Task: estimate the r2SCAN result for alpha-tantalum hemicarbide.
Answer: ∂P_a/∂T at constant strain at 300 K 3.5 MPa/K, thermal pressure slope ∂P_th/∂T along b at 300 K 3.5 MPa/K and ∂P_c/∂T at constant strain at 300 K 3.5 MPa/K

Q: What does r2SCAN give for Co3In2Sn2 (Immm)?
A: The magnetic moment is 0.27 Bohr magnetons per atom.

Task: estimate the LDA result for neutral Pb_Sn (next to 3 Se) in monoclinic PbSnSSe (Pm) (32 atoms/cell).
Answer: theoretical largest spacing between adjacent energy levels near the Fermi level 0.565 eV and theoretical occupied-unoccupied gap 0.565 eV

Task: estimate the r2SCAN shifted to the HSE06 gap result for monoclinic RbCm(SO4)2 (P2/c).
Answer: optical absorption edge at 1 μm⁻¹ (direct transitions only) 7.05 eV, theoretical E_onset − E_g 0.04 eV, optical absorption edge at 10 μm⁻¹ (direct transitions only) 7.61 eV, direct optical absorption coefficient α at λ = 589 nm 0.00 per μm and maximum theoretical PV efficiency for a 0.5-micrometer-thick absorber (direct absorption only) 0.0 %